Simulation summary

formula	space group	method	result
BiNbSbSe<sub>6</sub>	P1	r2SCAN+rVV10	unit-cell volume (Z = 8) 1928 Å³
K2Cu2ThS4	C2/m	DFT-r2SCAN	cell volume (Z = 2) 416.9 Å³
MoF6	R-3	HSE06+D3(BJ)	cell volume V (hexagonal axes) 309.6 Å³; number of formula units Z 3
RhAl3S6	R-3	DFT-r2SCAN	unit cell volume (hexagonal axes, 30 atoms) 525.7 Å³
Fe5CoNi4	P2/m	PET-OMat-S (machine-learned potential)	cell volume V (Z = 1) 112.0 Å³; volume per atom 11.20 Å³
Si<sub>2</sub>CGe	R3m	DFT-PBE	volume of the unit cell (hexagonal axes, Z = 3) 184.3 Å³
MgCdCr4Se8	F-43m	PBEsol+U	volume of the conventional unit cell 1248 Å³; number of formula units Z 4; volume per atom 22.29 Å³
Ga2GeSe	I-42d	PET-MAD-S 1.6 (machine-learned potential)	conventional cell volume 379.7 Å³; number of formula units Z 4; volume per atom 23.73 Å³
In<sub>2</sub>Ga<sub>2</sub>AsP<sub>3</sub>	Fmm2	DFT-PBEsol	unit cell volume (32 atoms) 744.8 Å³
Lu<sub>4</sub>CoSn<sub>8</sub>	Pmm2	MACE-MPA-0 (machine-learned potential)	volume of the conventional unit cell 314.2 Å³; number of atoms in the cell 13
sphalerite (zinc sulfide)	-	DFT-PBE	unit-cell volume 161.7 Å³; number of formula units Z 4
zinc metagermanate ilmenite	-	DFT-PBE	conventional cell volume (hexagonal axes, 30 atoms) 310.4 Å³; volume per atom 10.35 Å³
MgTi<sub>2</sub>Ga<sub>2</sub>	P4/mbm	SevenNet-0 (machine-learned potential)	conventional cell volume (Z = 2) 172.6 Å³
LaAsTe	Pnma	r2SCAN+rVV10	volume of the unit cell 341.5 Å³; number of formula units Z 4
Fe<sub>5</sub>Cu<sub>2</sub>Ni	R-3m	DFT-PBEsol	cell volume (hexagonal axes) 270.4 Å³; number of atoms in the cell 24
K<sub>3</sub>Na<sub>3</sub>Ni<sub>4</sub>O<sub>8</sub>	P1	r2SCAN+U	cell volume 271.1 Å³; number of formula units Z 1; volume per atom 15.06 Å³
FePbF<sub>6</sub>	R-3	DFT-PBEsol	conventional cell volume (hexagonal axes) 446.7 Å³; number of atoms in the cell 24
CsSbSe<sub>2</sub>	P2<sub>1</sub>/c	LAK	unit cell volume 627.4 Å³; number of atoms in the cell 16; volume per atom 39.21 Å³
Tl3Np2VS6	C2/m	DFT-r2SCAN	unit cell volume (24 atoms) 608.2 Å³
Ca4SbAs	I4mm	r2SCAN+rVV10	unit cell volume 346.8 Å³; number of formula units Z 2
zinc-blende ZnSe	F-43m	DFT (LDA)	unit cell volume 172.4 Å³; number of atoms in the cell 8
vacancy-ordered double perovskite cesium hexabromostannate	-	DFT-PBEsol	unit cell volume 1262 Å³; number of atoms in the cell 36
LaZn4	Cmcm	MACE-MPA-0 (machine-learned potential)	unit cell volume (20 atoms) 400.6 Å³
CaHf2TeO8	Cmmm	DFT-r2SCAN	cell volume 303.4 Å³; number of formula units Z 2